Computed values

Within HSE06, boron-site carbon next to a nitrogen-on-boron antisite defect in hexagonal boron nitride (remark: some electrons of C_B–N_B(-2) may be the host's own) is found to have a double acceptor level (-/2-) above Ev of 4.87 eV and a double acceptor level (-/2-) below Ec of 0.68 eV.